According to MACE-MPA-0 (machine-learned potential), CoCu₈ (I4/mmm, #139) has a unit-cell volume of 214.5 Å³ and a number of formula units Z of 2.
At the r²SCAN+rVV10 level, C₈H₁₆Ag₂N₈Pt (P-1, #2) shows a unit-cell volume (Z = 1) of 359.1 Å³ and a volume per atom of 10.26 Å³.
At the DFT-r2SCAN level, AlCaNi₂ (P4/mmm, #123) shows a unit-cell volume (Z = 1) of 60.78 Å³.
According to PET-OMAD-S (machine-learned potential), AgCuHgSnTe4 (I-4) has a unit-cell volume (16 atoms) of 500.3 Å³.
According to r²SCAN+rVV10, F₂Ru₃S₅ (P2₁/c, #14) has a unit-cell volume (Z = 8) of 1181 Å³ and a volume per atom of 14.76 Å³.
According to DFT-r2SCAN, BaCdGe (P63/mmc) has a unit-cell volume of 183.5 Å³, a number of atoms in the cell of 6 and a volume per atom of 30.59 Å³.
According to DFT-r2SCAN, Hf3BN5 (Pnma) has a unit-cell volume of 409.7 Å³ and a number of atoms in the cell of 36.
At the DFT-r2SCAN level, cubic perovskite AlLaO₃ shows a unit-cell volume (5 atoms) of 54.17 Å³.
At the DFT-r2SCAN level, Ga₄In₆KO₁₆Tl (P2/m, #10) shows a unit-cell volume (Z = 1) of 350.0 Å³ and a volume per atom of 12.50 Å³.
At the r²SCAN+U level, Be₁₀Mn₃O₁₆ (P2/m, #10) shows a unit-cell volume (Z = 1) of 221.9 Å³.
At the DFT-r2SCAN level, Ba2AlGeP (P21/m) shows a unit-cell volume of 329.1 Å³ and a number of formula units Z of 2.
At the DFT-PBEsol level, B2 TiRu (Pm-3m) shows a unit-cell volume (Z = 1) of 28.28 Å³.
According to PET-MAD-S 1.6 (machine-learned potential), Hf4N3 (C2/m) has a unit-cell volume (14 atoms) of 184.7 Å³.
According to r²SCAN+SOC, GaMgPd₂Sr (I-4m2, #119) has a unit-cell volume of 208.6 Å³ and a number of atoms in the cell of 10.
According to r²SCAN+rVV10, OS₄Zn₅ (I-4, #82) has a unit-cell volume of 350.4 Å³, a number of atoms in the cell of 20 and a volume per atom of 17.52 Å³.
According to r²SCAN+rVV10, AlBrCl₄Pb (C2/m, #12) has a unit-cell volume of 930.4 Å³ and a number of formula units Z of 4.
At the DFT-r2SCAN level, Ca₂H₁₃Y₃ (C2/m, #12) shows a unit-cell volume (Z = 2) of 355.0 Å³.
At the PET-MAD-S 1.6 (machine-learned potential) level, Ge₂Si (I-4m2, #119) shows a unit-cell volume (Z = 4) of 262.6 Å³.
According to r²SCAN+rVV10, ClTe₂Tl₅ (I4/mcm, #140) has a unit-cell volume (32 atoms) of 1025 Å³.
According to AM05, Hf₂O₈PbZr (P-42m, #111) has a unit-cell volume of 135.1 Å³ and a number of atoms in the cell of 12.
At the DFT-PBE level, ThCr2Si2-type As₂BaPd₂ shows a unit-cell volume of 218.9 Å³ and a number of atoms in the cell of 10.
At the DFT-PBEsol level, RuY₃Zn₂ (P4/mmm, #123) shows a unit-cell volume of 125.4 Å³ and a number of atoms in the cell of 6.
According to PET-MAD-S 1.6 (machine-learned potential), NZr (P6₃/mmc, #194) has a unit-cell volume of 50.27 Å³, a number of formula units Z of 2 and a volume per atom of 12.57 Å³.
At the PET-OMat-S (machine-learned potential) level, Nb₂Ni₆Ta₅ (R-3m, #166) shows a unit-cell volume (hexagonal axes) of 566.6 Å³ and a number of formula units Z of 3.
At the DFT-r2SCAN level, ScHfAu2Ga2 (P-6m2) shows a unit-cell volume of 109.6 Å³ and a number of atoms in the cell of 6.
At the PET-MAD-S 1.6+D3(BJ) (machine-learned potential) level, In2Al2AsBi3 (P3m1) shows a unit-cell volume of 257.5 Å³, a number of formula units Z of 1 and a volume per atom of 32.18 Å³.
At the DFT-PBE level, PtAgIr3 (R3m) shows a unit-cell volume (hexagonal axes, 15 atoms) of 228.6 Å³.
At the MACE-MPA-0+D3(BJ) (machine-learned potential) level, Br₆CsRbSn (F-43m, #216) shows a unit-cell volume of 1250 Å³ and a number of formula units Z of 4.
According to DFT-PBEsol, F₆GaNb (P-1, #2) has a unit-cell volume of 154.5 Å³, a number of atoms in the cell of 8 and a volume per atom of 19.31 Å³.
According to r²SCAN+U, Cu₂O₅Se (C2/c, #15) has a unit-cell volume (Z = 4) of 371.5 Å³.
At the DFT-HSE06 level, KLaO₂ (P6₃/mmc, #194) shows a unit-cell volume of 149.4 Å³ and a number of atoms in the cell of 8.
According to PET-OMat-S+D3(BJ) (machine-learned potential), cubic BaF2 (Fm-3m) has a unit-cell volume of 243.4 Å³ and a number of formula units Z of 4.